Calculated properties

Calculations on the P interstitial in distorted infinite-layer CaFeO₂ with r2SCAN+U (remark: with one O atom pushed out of its site, with the framework broken) yield a single-atom phosphorus binding energy in the host of -3.95 eV.